Formula & Symmetry & System & Method & Remark & Result \\
\hline
Cs$_{2}$AuCl & Cmcm & (001) in-plane biaxial strain of +2.4%, no out-of-plane cell relaxation & HSE06 & - & average distance from each atom to its closest neighbor 3.415 angstrom; shortest bond length from Cs to its first coordination sphere 3.529 angstrom; longest Cs bond length in the first coordination shell 3.722 angstrom \\
ordered In$_{0.8}$Ga$_{0.2}$Te & Immm & (100) face, 8.6 Å thick film & r2SCAN & - & average distance from each atom to its closest neighbor 2.918 angstrom; film thickness (nucleus to nucleus) 8.122 angstrom; shortest interatomic contact 2.820 angstrom \\
Ir$_{2}$Ni$_{3}$ & R$\bar{3}$m & (10$\bar{1}$1) face, 9.1 Å thick film & r2SCAN & - & average distance from each atom to its closest neighbor 2.475 angstrom; film thickness (nucleus to nucleus) 8.420 angstrom; shortest interatomic contact 2.386 angstrom \\
YCoNi3Sn6 & Cm & -3% biaxial strain in the (001) plane, other dimensions held & r2SCAN & - & average distance from each atom to its closest neighbor 2.507 angstrom; shortest bond length from Y to its first coordination sphere 3.113 angstrom; longest Y bond length in the first coordination shell 3.624 angstrom \\
beta-NaFeO2-type MgSiN$_{2}$ & - & [100] axis strained by +2.4%, remaining dimensions unchanged & r2SCAN & - & average distance from each atom to its closest neighbor 1.833 angstrom; shortest bond length from N to its first coordination sphere 1.738 angstrom; longest N bond length in the first coordination shell 1.778 angstrom \\
PbF$_{4}$ & I$\bar{4}$3m & - & HSE06+D3 & doubtful: two programs disagree under rev-vdW-DF2 & average distance from each atom to its closest neighbor 2.007 angstrom; lattice parameter a 5.251 angstrom; Pb-site bond length averaged over the 4 nearest neighbours 2.007 angstrom \\
Al2BPAs2 & P3m1 & (11-20) surface, 7.5 Å film & PBEsol & - & average distance from each atom to its closest neighbor 2.205 angstrom; film thickness (nucleus to nucleus) 6.631 angstrom; shortest interatomic contact 1.955 angstrom \\
Pb$_{2}$RuBiO$_{6}$ & P2$_{1}$/c & (001) face, 8.3 Å thick film & HSE06 & not the ground state & average distance from each atom to its closest neighbor 2.024 angstrom; film thickness (nucleus to nucleus) 7.573 angstrom; shortest interatomic contact 1.764 angstrom \\
PtAu$_{3}$ & - & (110) thin film, film thickness ~8 Å, {100}-oriented with respect to the parent cubic axes, Cu in place of the outermost Au & PBEsol & - & average distance from each atom to its closest neighbor 2.588 angstrom; vertical height h between the lowest and highest atoms 5.570 angstrom; minimum distance d$_{min}$ from a substitution site to any atom in the rest of the slab 2.545 angstrom \\
Lu$_{2}$YAlO$_{6}$ & R$\bar{3}$ & in the La$_{2}$YAlO$_{6}$ lattice & r2SCAN & - & average distance from each atom to its closest neighbor 2.062 angstrom; Lu-site bond length averaged over the 6 nearest neighbours 2.293 angstrom \\
Ba$_{2}$YS$_{3}$ & - & (010) thin film, approximately 13 Å thick, indexed in the ordered unit cell, with Te on the outermost S sites & PBEsol & - & average distance from each atom to its closest neighbor 2.845 angstrom; vertical height h between the lowest and highest atoms 11.77 angstrom; minimum distance d$_{min}$ from a substitution site to any atom in the rest of the slab 2.875 angstrom \\
FePt2Ni6 & C2/m & (001) surface, 14.4 Å film & r2SCAN & - & average distance from each atom to its closest neighbor 2.456 angstrom; film thickness (nucleus to nucleus) 13.41 angstrom; shortest interatomic contact 2.428 angstrom \\
ordered In$_{0.25}$Ga$_{0.5}$Al$_{0.25}$As & Pm & [100] axis strained by +1.5%, remaining dimensions unchanged & r2SCAN & - & average distance from each atom to its closest neighbor 2.485 angstrom; shortest bond length from Ga to its first coordination sphere 2.445 angstrom; longest Ga bond length in the first coordination shell 2.529 angstrom \\
CuAlGaS$_{3}$Br & Cm & +4.5% shear deformation between [001] and [010] & r2SCAN & - & average distance from each atom to its closest neighbor 2.263 angstrom; shortest bond length from Al to its first coordination sphere 2.254 angstrom; longest Al bond length in the first coordination shell 2.300 angstrom \\
Pb5Mg2Se2Te5 & R3m & +1.5% biaxial strain in the (0001) plane, other dimensions held & HSE06 & - & average distance from each atom to its closest neighbor 3.101 angstrom; shortest bond length from Se to its first coordination sphere 2.908 angstrom; longest Se bond length in the first coordination shell 3.175 angstrom \\
PtB & Cmcm & in the NiB lattice & r2SCAN & - & average distance from each atom to its closest neighbor 1.918 angstrom; Pt-site bond length averaged over the 7 nearest neighbours 2.154 angstrom \\
Hf$_{2}$AlSi$_{2}$ & Immm & (100) face, 5.7 Å thick film & r2SCAN & - & average distance from each atom to its closest neighbor 2.589 angstrom; film thickness (nucleus to nucleus) 4.208 angstrom; shortest interatomic contact 2.388 angstrom \\
Co$_{2}$IrAl$_{4}$ & R$\bar{3}$m & in the Co$_{2}$NiAl$_{4}$ lattice & r2SCAN & - & average distance from each atom to its closest neighbor 2.383 angstrom; Ir-site bond length averaged over the 14 nearest neighbours 2.628 angstrom \\
Zr2VCo3 & P63/mmc & (10-10) surface, 4.3 Å film & r2SCAN & doubtful & average distance from each atom to its closest neighbor 2.478 angstrom; film thickness (nucleus to nucleus) 3.196 angstrom; shortest interatomic contact 2.343 angstrom \\
CoB$_{2}$O$_{4}$ & C2/c & collinear uudd ordering & PBEsol & - & average distance from each atom to its closest neighbor 1.543 angstrom \\
Zr2Co2Ag & Immm & on the lattice of Zr2Co2Cu & r2SCAN & - & average distance from each atom to its closest neighbor 2.402 angstrom; Ag-site bond length averaged over the 4 nearest neighbours 2.498 angstrom \\
Ti$_{2}$ZnBr$_{4}$ & C2/m & in the Ti$_{2}$HgBr$_{4}$ lattice & r2SCAN+rVV10 & - & average distance from each atom to its closest neighbor 2.713 angstrom; Zn-site bond length averaged over the 10 nearest neighbours 3.775 angstrom \\
RbIrF$_{6}$ & R$\bar{3}$m & in the KIrF$_{6}$ lattice & r2SCAN & - & average distance from each atom to its closest neighbor 2.004 angstrom; Rb-site bond length averaged over the 12 nearest neighbours 2.904 angstrom \\
RbBe$_{4}$As$_{3}$ & P4/mmm & in the KBe$_{4}$As$_{3}$ lattice & r2SCAN & - & average distance from each atom to its closest neighbor 2.415 angstrom; Rb-site bond length averaged over the 20 nearest neighbours 3.722 angstrom \\
ordered CoGe$_{0.2}$Si$_{0.8}$ & P4/m & (110) face, 4.5 Å thick film & r2SCAN & - & average distance from each atom to its closest neighbor 2.294 angstrom; film thickness (nucleus to nucleus) 3.645 angstrom; shortest interatomic contact 2.255 angstrom \\
Ti$_{2}$NbAl$_{3}$ & P$\bar{3}$m1 & (11$\bar{2}$0) face, 9.0 Å thick film & PBEsol & - & average distance from each atom to its closest neighbor 2.662 angstrom; film thickness (nucleus to nucleus) 7.155 angstrom; shortest interatomic contact 2.606 angstrom \\
Ca$_{2}$PdAu & Fm$\bar{3}$m & (110) in-plane biaxial strain of +1%, no out-of-plane cell relaxation & r2SCAN & - & average distance from each atom to its closest neighbor 3.091 angstrom; shortest bond length from Ca to its first coordination sphere 3.091 angstrom; longest Ca bond length in the first coordination shell 3.114 angstrom \\
MnAu$_{4}$Mg$_{3}$ & I4/mmm & (001) in-plane biaxial strain of +2.25%, no out-of-plane cell relaxation & PBEsol & - & average distance from each atom to its closest neighbor 2.814 angstrom; shortest bond length from Au to its first coordination sphere 2.805 angstrom; longest Au bond length in the first coordination shell 3.331 angstrom \\
L12 Ni$_{3}$In & - & +5.4% shear deformation between [110] and [001] & r2SCAN & - & average distance from each atom to its closest neighbor 2.566 angstrom; shortest bond length from Ni to its first coordination sphere 2.566 angstrom; longest Ni bond length in the first coordination shell 2.666 angstrom \\
ScTiIr & - & (001) thin film, approximately 8 Å thick, indexed in the ordered unit cell, with Y on the outermost Sc sites & PBEsol & - & average distance from each atom to its closest neighbor 2.531 angstrom; vertical height h between the lowest and highest atoms 6.945 angstrom; minimum distance d$_{min}$ from a substitution site to any atom in the rest of the slab 2.831 angstrom \\
IrAlS & Pmn2$_{1}$ & in the IrGaS lattice & r2SCAN & - & average distance from each atom to its closest neighbor 2.354 angstrom; Al-site bond length averaged over the 6 nearest neighbours 2.639 angstrom \\
ordered Cd$_{0.4}$Hg$_{0.2}$Zn$_{0.4}$S & Cm & (010) face, 4.0 Å thick film & HSE06 & - & average distance from each atom to its closest neighbor 2.341 angstrom; film thickness (nucleus to nucleus) 2.817 angstrom; shortest interatomic contact 2.255 angstrom \\